DFT results

| Compound | Space group | Theory | Result |
|---|---|---|---|
| tetragonal Mg-Mn-Ir compound MgMnIr₂ | P4/mmm | DFT (r2SCAN) | states at the Fermi level per eV per atom of its element (Mn 3d) 0.41; states at the Fermi level per eV per atom of its element (Ir 5d) 0.47 |
| tetragonal Ta-W compound Ta₃W₂ | I4/mmm | DFT (r2SCAN) | volume 17.1 Å³/atom |